Simulation summary

- MoSiC2 [#186]: SevenNet-l3i5 (machine-learned potential) shear modulus (VRH average) 64.02 GPa, Young's modulus (Voigt–Reuss–Hill average) 178.1 GPa, elastic stiffness constant C11 401.9 GPa, elastic stiffness constant C12 202.1 GPa, elastic stiffness constant C13 196.2 GPa, elastic stiffness constant C33 455.2 GPa
- Ca3FeRhO6 [R-3c], at 300 K: r2SCAN+U lattice component of thermal conductivity (κl) 4.4 W m⁻¹ K⁻¹, isotopically pure κph 4.4 W m⁻¹ K⁻¹, lattice thermal conductivity at a crystallite size of 100 nm 3.7 W m⁻¹ K⁻¹, phononic thermal diffusivity 1.5 mm²/s, CV/V 2.82 MJ/(m³ K), heat-capacity-weighted anharmonic phonon linewidth as a percentage of frequency 3.0
- In2Al4Se3S3 [#8]: r2SCAN+rVV10 me* 0.56 m_0
- BaInSb [Pnma], (011) surface: r2SCAN+rVV10 specific surface energy 0.66 J m-2
- Sr6TiRu2O12 [#12]: r2SCAN meta-GGA elastic tensor component C11 244 GPa, elastic tensor component C12 112 GPa, elastic tensor component C13 79.0 GPa, elastic tensor component C22 244 GPa, elastic tensor component C23 79.1 GPa, elastic tensor component C33 254 GPa
- Ag2CdSnTe4 [#121]: r2SCAN + SOC (remark: The undoped crystal's own electrons and holes change the coefficient by 10 μV/K or more up to 10¹⁹ per cm³ at 300 K, up to 10¹⁹ at 600 K and up to 10²⁰ at 900 K, and the second set's often at heavier doping and lower temperature too. Those values, of which some even have their sign reversed, hang on the gap, and on giving electrons and holes the same relaxation time. r2SCAN usually makes a gap too narrow. HSE06 gives these bands a gap of 0.38 eV) S_undoped(300 K) with DOS scattering -46 μV K⁻¹, S_undoped(600 K) with DOS scattering -27 μV K⁻¹, S_undoped(900 K) with DOS scattering -23 μV K⁻¹
- NiLi8 [#139]: DFT (PBEsol) average DOS within approximately ±0.2 eV of the Fermi level 0.447 states/eV per atom
- Mg3Pd4In4 [#71]: r2SCAN meta-GGA 4d orbital population per Pd atom (occupied states) 9.5, centre of gravity of the occupied Pd 4d states with respect to the Fermi energy -3.21 eV, 5s orbital population per In atom (occupied states) 1.2, centre of gravity of the occupied In 5s states with respect to the Fermi energy -5.60 eV, 5p orbital population per In atom (occupied states) 2.2, centre of gravity of the occupied In 5p states with respect to the Fermi energy -3.32 eV
- ordered Ba0.5Sr0.5SeO4 [#148]: r2SCAN meta-GGA modulus of elasticity in shear 19.5 GPa, Young's modulus of elasticity 51.2 GPa, Poisson's ratio σ 0.31, volumetric mass density 4.48 g/cm³, bulk modulus (K) 44.1 GPa, AU 2.1
- BaZn2GeSi [#107]: r2SCAN meta-GGA electric field gradient Vzz at Ba 5.55 ×10²¹ V/m², Ba quadrupolar asymmetry parameter ηQ 0.00, abs(CQ) for Ba 31.7 MHz, highest nuclear quadrupole resonance frequency of barium 15.8 MHz, electric field gradient Vzz at Zn -1.86 ×10²¹ V/m², Zn quadrupolar asymmetry parameter ηQ 0.87
- In2GaAsSb2 [Cm]: HSE06 hybrid DFT average DOS within approximately ±0.2 eV of the Fermi level 0.334 states/eV per atom
- Y3ScSb4 [#13]: r2SCAN+rVV10 average Y Bader charge 1.73 e, average Sc Bader charge 1.61 e, average Sb Bader charge -1.70 e